Computed values

tetragonal MgBa8(101) surface (I4/mmm), 9.0 Å thin film by HSE06 -> calculated Eg 0.00 eV
SbSeS5 (P1) by r2SCAN+rVV10 -> mean Bader basin volume V_Bader of Sb 28.4 Å^3, mean Bader basin volume V_Bader of Se 27.2 Å^3, mean Bader basin volume V_Bader of S 27.7 Å^3
AuAs2 (Pnnm) by r²SCAN -> N(EF) 0.42 per eV per atom
calcite-type aluminum orthoborate by r²SCAN -> calculated density 3.60 g/cm^3, energy relative to competing phases 2 meV atom⁻¹, cohesion energy 6.62 eV per atom